Calculated properties

According to DFT (r2SCAN), rhombohedral Cu2TeSe in R3m has a daylight through a 10 nm film of 83 %, a width of hyperbolic range of 0.00 eV and a mean interband ε2 from 800 to 2500 nm of 13.

According to r2SCAN+rVV10, rhombohedral YSrSe2 in R-3m has a daylight through a 10 nm film of 89 %, a width of hyperbolic range of 0.00 eV and a mean interband ε2 from 800 to 2500 nm of 3.4.